Simulation summary

* ordered ScSbSe0.5Te2.5 in Cm: PBE+D3(BJ) volume of the conventional unit cell 557.2 Å³, number of atoms in the cell 20
* Pt8Pd in I4/mmm: PBEsol volume of the conventional unit cell 269.3 Å³, number of formula units Z 2
* CuNiFe4O8 in C2/m: r2SCAN+U volume of the conventional unit cell 293.7 Å³, number of atoms in the cell 28
* CaHfNi2 in P4/mmm: PBEsol volume of the conventional unit cell 69.86 Å³, number of formula units Z 1
* CrPt4AuP in P4/mmm: r²SCAN volume of the conventional unit cell 108.2 Å³, number of atoms in the cell 7
* Ca4P2BrCl in I-4: PBEsol volume of the conventional unit cell 530.6 Å³, number of formula units Z 2
* D03 Fe3Ge: r²SCAN volume of the conventional unit cell (16 atoms) 190.4 Å³, volume per atom 11.90 Å³
* In4Te3S in Cmmm: PET-MAD-S 1.6 (machine-learned potential) volume of the conventional unit cell (32 atoms) 1009 Å³
* Gd2FeSbO7 in Imma: PBE+U volume of the conventional unit cell (Z = 4) 566.7 Å³
* PdTl in Pm-3m: r2SCAN+rVV10 volume of the conventional unit cell 37.34 Å³, number of atoms in the cell 2
* Lu3Ni3Pb2 in Cmcm: r2SCAN+rVV10 volume of the conventional unit cell 636.2 Å³, number of atoms in the cell 32, volume per atom 19.88 Å³
* In2GaSb3 in P3m1: HSE06 volume of the conventional unit cell (Z = 2) 395.3 Å³